Computed values

| Crystal | Symmetry | Functional | Result |
|---|---|---|---|
| CsSr2TaO5 | Immm | r²SCAN | mean Bader effective charge QB of Cs 0.81 e; mean Bader effective charge QB of Sr 1.59 e; mean Bader effective charge QB of Ta 2.96 e; mean Bader effective charge QB of O -1.39 e |
| Na2CeNiF8 | P-1 | r2SCAN+U shifted to the HSE06 gap | n∞ 1.58; high-frequency dielectric constant ε∞ 2.48; n(589 nm) 1.61; long-wavelength birefringence 0.080; double refraction for 589 nm light 0.098; constringence 20 |